First-principles data

At the optB86b-vdW level, LiAuI4 (P21/c) shows an exfoliation energy normalised by in-plane area of 19.2 meV Å⁻².
At the r2SCAN+rVV10 level, SbAsTeS (P21/m) shows an exfoliation energy normalised by in-plane area of 17.6 meV Å⁻².
According to r2SCAN+rVV10, BeGeF4 (P21/m) has an exfoliation energy normalised by in-plane area of 19.1 meV Å⁻².
According to r2SCAN+D4, Ge3Si2Te5 (Cm) has an exfoliation energy normalised by in-plane area of 21.5 meV Å⁻² and an exfoliation energy without dispersion correction of 10.5 meV Å⁻².
According to r2SCAN+D4, hexagonal GST225 has an exfoliation energy normalised by in-plane area of 15.9 meV Å⁻².
According to r2SCAN+rVV10, Y(BH4)Br2 (I222) has an exfoliation energy normalised by in-plane area of 12.2 meV Å⁻².
According to r2SCAN+rVV10, thallous fluoride (TlF) (P4/nmm) has an exfoliation energy normalised by in-plane area of 20.5 meV Å⁻².
At the optB86b-vdW level, ZrTeSe4 (Cmc21) shows an exfoliation energy normalised by in-plane area of 19.1 meV Å⁻².